First-principles data

crystal  symmetry  system  functional  result
Sr3(BO3)P  P6_3/mmc  300 K  r2SCAN meta-GGA  a-axis lattice thermal conductivity of a single 100 nm grain 2.2 W/mK; intragrain lattice thermal conductivity along b for a grain size of 100 nm 2.2 W/mK; single-grain lattice thermal conductivity κl (c axis, 100 nm grain) 1.8 W/mK
alpha-Sr3(PO4)2  R-3m  at 300 K  r2SCAN meta-GGA  single-grain lattice thermal conductivity κl (c axis, 100 nm grain) 1.8 W/mK
La2N2Se  C2/c  at 600 K  r2SCAN meta-GGA  a-axis lattice thermal conductivity of a single 100 nm grain 1.3 W/mK; intragrain lattice thermal conductivity along b for a grain size of 100 nm 1.4 W/mK; single-grain lattice thermal conductivity κl (c axis, 100 nm grain) 1.4 W/mK
LiLa2OsO6  P21/c  at 300 K  r2SCAN meta-GGA  a-axis lattice thermal conductivity of a single 100 nm grain 2.5 W/mK; intragrain lattice thermal conductivity along b for a grain size of 100 nm 1.8 W/mK; single-grain lattice thermal conductivity κl (c axis, 100 nm grain) 2.5 W/mK
Na2BeB2O5  C2/c  at 600 K  r2SCAN meta-GGA  a-axis lattice thermal conductivity of a single 100 nm grain 2.0 W/mK; intragrain lattice thermal conductivity along b for a grain size of 100 nm 1.9 W/mK; single-grain lattice thermal conductivity κl (c axis, 100 nm grain) 1.3 W/mK
Ba3ZrF10  Cmcm  300 K  r2SCAN meta-GGA  a-axis lattice thermal conductivity of a single 100 nm grain 0.86 W/mK; intragrain lattice thermal conductivity along b for a grain size of 100 nm 0.68 W/mK; single-grain lattice thermal conductivity κl (c axis, 100 nm grain) 1.1 W/mK
MnCO3 (manganese carbonate)  P2/c  300 K  r2SCAN+U  a-axis lattice thermal conductivity of a single 100 nm grain 3.5 W/mK; intragrain lattice thermal conductivity along b for a grain size of 100 nm 3.2 W/mK; single-grain lattice thermal conductivity κl (c axis, 100 nm grain) 3.2 W/mK
BaAu2SiSe3S  P1  600 K  r2SCAN+rVV10  a-axis lattice thermal conductivity of a single 100 nm grain 0.73 W/mK; intragrain lattice thermal conductivity along b for a grain size of 100 nm 0.43 W/mK; single-grain lattice thermal conductivity κl (c axis, 100 nm grain) 0.46 W/mK
MgZnTe2  Pna2_1  300 K  r2SCAN+rVV10  a-axis lattice thermal conductivity of a single 100 nm grain 3.5 W/mK; intragrain lattice thermal conductivity along b for a grain size of 100 nm 3.5 W/mK; single-grain lattice thermal conductivity κl (c axis, 100 nm grain) 3.7 W/mK
CuAl2CrTi2S8  Cm  at 600 K  r2SCAN meta-GGA  a-axis lattice thermal conductivity of a single 100 nm grain 2.3 W/mK; intragrain lattice thermal conductivity along b for a grain size of 100 nm 2.4 W/mK; single-grain lattice thermal conductivity κl (c axis, 100 nm grain) 2.4 W/mK
Er3O2F5  Pnma  600 K  r2SCAN meta-GGA  a-axis lattice thermal conductivity of a single 100 nm grain 1.6 W/mK; intragrain lattice thermal conductivity along b for a grain size of 100 nm 1.2 W/mK; single-grain lattice thermal conductivity κl (c axis, 100 nm grain) 1.3 W/mK
ilmenite-type zinc metastannate  -  300 K  r2SCAN meta-GGA  a-axis lattice thermal conductivity of a single 100 nm grain 4.8 W/mK; intragrain lattice thermal conductivity along b for a grain size of 100 nm 4.8 W/mK; single-grain lattice thermal conductivity κl (c axis, 100 nm grain) 3.6 W/mK
Na2ZnPt2O6  C2/m  300 K  r2SCAN meta-GGA  a-axis lattice thermal conductivity of a single 100 nm grain 7.8 W/mK; intragrain lattice thermal conductivity along b for a grain size of 100 nm 6.9 W/mK; single-grain lattice thermal conductivity κl (c axis, 100 nm grain) 2.2 W/mK
NaSi  C2/c  at 300 K  r2SCAN meta-GGA  a-axis lattice thermal conductivity of a single 100 nm grain 0.68 W/mK; intragrain lattice thermal conductivity along b for a grain size of 100 nm 0.55 W/mK; single-grain lattice thermal conductivity κl (c axis, 100 nm grain) 0.68 W/mK
Sr2ZnAsP  Cmc21  at 600 K  r2SCAN+rVV10  a-axis lattice thermal conductivity of a single 100 nm grain 1.1 W/mK; intragrain lattice thermal conductivity along b for a grain size of 100 nm 0.48 W/mK; single-grain lattice thermal conductivity κl (c axis, 100 nm grain) 0.76 W/mK
La3BeVS7  P6_3  300 K  r2SCAN meta-GGA  a-axis lattice thermal conductivity of a single 100 nm grain 0.96 W/mK; intragrain lattice thermal conductivity along b for a grain size of 100 nm 0.96 W/mK; single-grain lattice thermal conductivity κl (c axis, 100 nm grain) 1.9 W/mK
NaSi3BO8  P-1  300 K  r2SCAN meta-GGA  a-axis lattice thermal conductivity of a single 100 nm grain 3.2 W/mK; intragrain lattice thermal conductivity along b for a grain size of 100 nm 3.0 W/mK; single-grain lattice thermal conductivity κl (c axis, 100 nm grain) 3.0 W/mK
ZnTeO3 (zinc tellurite)  Pbca  300 K  r2SCAN meta-GGA  a-axis lattice thermal conductivity of a single 100 nm grain 1.6 W/mK; intragrain lattice thermal conductivity along b for a grain size of 100 nm 1.6 W/mK; single-grain lattice thermal conductivity κl (c axis, 100 nm grain) 0.94 W/mK
Sr6Se5S  C2/m  600 K  r2SCAN+rVV10  a-axis lattice thermal conductivity of a single 100 nm grain 3.3 W/mK; intragrain lattice thermal conductivity along b for a grain size of 100 nm 3.0 W/mK; single-grain lattice thermal conductivity κl (c axis, 100 nm grain) 3.3 W/mK
PdAs2 (palladium diarsenide)  C2/c  300 K  r2SCAN meta-GGA  a-axis lattice thermal conductivity of a single 100 nm grain 6.6 W/mK; intragrain lattice thermal conductivity along b for a grain size of 100 nm 12 W/mK; single-grain lattice thermal conductivity κl (c axis, 100 nm grain) 14 W/mK
CaCd2P2  P-3m1  at 300 K  r2SCAN meta-GGA  a-axis lattice thermal conductivity of a single 100 nm grain 2.2 W/mK; intragrain lattice thermal conductivity along b for a grain size of 100 nm 2.2 W/mK; single-grain lattice thermal conductivity κl (c axis, 100 nm grain) 1.6 W/mK
BaHBr  P4/nmm  at 300 K  r2SCAN+rVV10  a-axis lattice thermal conductivity of a single 100 nm grain 3.1 W/mK; intragrain lattice thermal conductivity along b for a grain size of 100 nm 3.1 W/mK; single-grain lattice thermal conductivity κl (c axis, 100 nm grain) 2.1 W/mK
CoIn2TeO8  Cmmm  at 600 K  r2SCAN+U  a-axis lattice thermal conductivity of a single 100 nm grain 4.7 W/mK; intragrain lattice thermal conductivity along b for a grain size of 100 nm 3.4 W/mK; single-grain lattice thermal conductivity κl (c axis, 100 nm grain) 4.3 W/mK
Zr2FeNiSb2  R3m  300 K  r2SCAN meta-GGA  a-axis lattice thermal conductivity of a single 100 nm grain 10 W/mK; intragrain lattice thermal conductivity along b for a grain size of 100 nm 10 W/mK; single-grain lattice thermal conductivity κl (c axis, 100 nm grain) 10 W/mK